Calculated properties

According to PBEsol+DMFT, RuCo2NiAl4 in P4/mmm has a largest lasting moment of a d shell in the paramagnet of 0.173 μB, a largest instantaneous moment of a d shell of 1.343 μB and a mass enhancement of the quasiparticles of 1.370.
According to PBEsol+DMFT, CoMoTiW in Imm2 (uniaxial ε_[010] = +1%, ε$_{⊥}$ = 0) has a largest lasting moment of a d shell in the paramagnet of 0.496 μB, a largest instantaneous moment of a d shell of 1.731 μB and a mass enhancement of the quasiparticles of 1.438.
At the PBEsol+DMFT level, a Ru$_{Ta}^{×}$ center in Ni$_{4}$RuTa in F$\bar{4}$3m (24-atom host supercell) shows a largest lasting moment of a d shell in the paramagnet of 0.290 μB and a largest instantaneous moment of a d shell of 1.596 μB.
At the PBEsol+DMFT level, Cu$_{2}$LaLuO$_{5}$ in Cm shows a largest lasting moment of a d shell in the paramagnet of 0.390 μB, a largest instantaneous moment of a d shell of 0.908 μB and a mass enhancement of the quasiparticles of 1.861.
According to PBEsol+DMFT, the (100) surface of TiMo8 in C2/m (12.0 Å film) has a largest lasting moment of a d shell in the paramagnet of 0.177 μB, a largest instantaneous moment of a d shell of 1.837 μB and a mass enhancement of the quasiparticles of 1.122.
According to PBEsol+DMFT, LiTl2TiCl6 in R-3 has a largest lasting moment of a d shell in the paramagnet of 0.997 μB and a largest instantaneous moment of a d shell of 1.387 μB.
According to PBEsol+DMFT, MoIr2Co in Ama2 has a largest lasting moment of a d shell in the paramagnet of 0.357 μB, a largest instantaneous moment of a d shell of 1.766 μB and a mass enhancement of the quasiparticles of 1.368.
At the PBEsol+DMFT level, Co5Al in P4/mmm (on the lattice of Pt5Al) shows a largest lasting moment of a d shell in the paramagnet of 1.750 μB and a largest instantaneous moment of a d shell of 1.933 μB.
According to PBEsol+DMFT, Ba$_{2}$Fe$_{2}$N$_{3}$Na in C2/c has a largest lasting moment of a d shell in the paramagnet of 2.886 μB and a largest instantaneous moment of a d shell of 3.095 μB.
According to PBEsol+DMFT, Mn5Co6Si in Immm has a largest lasting moment of a d shell in the paramagnet of 3.234 μB and a largest instantaneous moment of a d shell of 3.462 μB.
According to PBEsol+DMFT, F substituting for O (4-fold site) in Mn2Sb2O7 in Fd-3m (1 in 28) (remark: not the ground state) has a largest lasting moment of a d shell in the paramagnet of 4.908 μB and a largest instantaneous moment of a d shell of 4.917 μB.
At the PBEsol+DMFT level, Ti2CoNiSi2 in R3m (+3% biaxial strain in the (0001) plane, other dimensions held) shows a largest lasting moment of a d shell in the paramagnet of 0.127 μB, a largest instantaneous moment of a d shell of 1.624 μB and a mass enhancement of the quasiparticles of 1.147.